DFT results

r2SCAN gives lanthanum lutetium oxide (LaLuO₃) [P3m1] a unit cell volume (5 atoms) of 72.95 Å³.
BEEF-vdW predicts that Sb2Ga2PAs3 [F-43m] has a cell volume V of 1880 Å³ and a number of formula units Z of 8.
PET-MAD-S 1.6+D3(BJ) (machine-learned potential) predicts that Ga6P4SbAs [Pm] has a unit cell volume of 259.1 Å³ and a number of atoms in the cell of 12.
PBEsol predicts that Ta3VC4 [Cmmm] has a volume of the unit cell (16 atoms) of 168.1 Å³ and a volume per atom of 10.51 Å³.
HSE06+D3(BJ) predicts that bismuth sulfide iodide (BiSI) [P3m1] has a cell volume V (Z = 1) of 92.41 Å³ and a volume per atom of 30.80 Å³.
PBEsol gives SrCu₃S₂O₂ [Amm2] a volume of the unit cell of 271.6 Å³ and a number of formula units Z of 2.
PBEsol gives RuIr3 [Pm-3m] a unit cell volume (4 atoms) of 55.53 Å³.
r2SCAN predicts that CuMn2CrO6 [C2/m] has a unit cell volume of 242.6 Å³, a number of atoms in the cell of 20 and a volume per atom of 12.13 Å³.